Computed values

lead palladium iridium oxide (PbPdIrO₆) (P3̄1c, trigonal) by DFT (r2SCAN) -> formation energy from the elements -0.8 eV per atom
manganese boride (Mn₅B₃) (I4/mcm, tetragonal) by DFT (r2SCAN) -> formation energy from the elements -0.3 eV per atom
Li₃Cu₄Al₂ intermetallic (P3̄m1, trigonal) by DFT (r2SCAN) -> formation energy from the elements -0.2 eV per atom
silver manganese fluoride (AgMnF₆) (I4/mmm, tetragonal) by r²SCAN+U -> formation energy from the elements -2.0 eV per atom
Sn₆Ge₇Si₃ (Pm, monoclinic) by r²SCAN-L (remark: doubtful: it includes the strain energy of another functional's geometry) -> formation energy from the elements 0.1 eV per atom
Na₃Y(PO₄)₂ (C2/m, monoclinic) by DFT (r2SCAN) -> formation energy from the elements -2.8 eV per atom
lutetium niobium chromium carbide (Lu₇Nb₈CrC₁₆) (P1̄, triclinic), spin polarisation off by DFT (r2SCAN) -> formation energy from the elements -0.6 eV per atom
potassium sodium iron chloride (KNaFeCl₄) (P2₁, monoclinic) by r²SCAN+U+rVV10 -> formation energy from the elements -1.7 eV per atom
TaRuNiPt intermetallic (Pmmm, orthorhombic) by BEEF-vdW -> formation energy from the elements -0.5 eV per atom
PdPtZn₄ intermetallic (C2/m, monoclinic) by DFT (r2SCAN) -> formation energy from the elements -0.4 eV per atom
Ni5CoS8 (F-43m) by DFT (r2SCAN) -> formation energy from the elements -0.5 eV per atom
omeiite (OsAs₂) (Pnnm, orthorhombic) by vdW-DF3-opt2 -> formation energy from the elements -0.2 eV per atom